Computed values

| compound | symmetry | theory | result |
|---|---|---|---|
| K₂Cr(CO₃)(PO₄) | #11 | r²SCAN+U | volume of the conventional unit cell (24 atoms) 348.5 Å³ |
| Zn3SiGe2P6 | C2 | vdW-DF-cx | volume of the conventional unit cell 468.5 Å³; number of formula units Z 2; volume per atom 19.52 Å³ |
| InGa₃Se₄Te₄ | #1 | DFT-r2SCAN | volume of the conventional unit cell 348.3 Å³; number of formula units Z 1; volume per atom 29.02 Å³ |
| hexagonal Na₃Bi | #194 | DFT (LDA) | volume of the conventional unit cell (8 atoms) 230.3 Å³ |
| CsGaHP₃O₁₀ | #29 | DFT-r2SCAN | volume of the conventional unit cell (64 atoms) 924.2 Å³ |
| MgCdHg4S6 | Cm | PET-OMat-S (machine-learned potential) | volume of the conventional unit cell (24 atoms) 627.9 Å³; volume per atom 26.16 Å³ |
| alpha-ZrSi | #62 | DFT-r2SCAN | volume of the conventional unit cell (8 atoms) 141.3 Å³ |
| Pd₅Sn | #12 | PET-OMat-S (machine-learned potential) | volume of the conventional unit cell 192.2 Å³; number of formula units Z 2; volume per atom 16.02 Å³ |
| In2SnI6 | R3 | SevenNet-0+D3(BJ) (machine-learned potential) | volume of the conventional unit cell (hexagonal axes) 1119 Å³; number of atoms in the cell 27 |
| Ba2TiRuO6 | Amm2 | DFT-PBE | volume of the conventional unit cell 262.3 Å³; number of atoms in the cell 20; volume per atom 13.11 Å³ |
| La | #229 | DFT-PBEsol | volume of the conventional unit cell (2 atoms) 69.91 Å³ |
| Lu₂OCl₄ | #134 | DFT-r2SCAN | volume of the conventional unit cell 645.4 Å³; number of formula units Z 4; volume per atom 23.05 Å³ |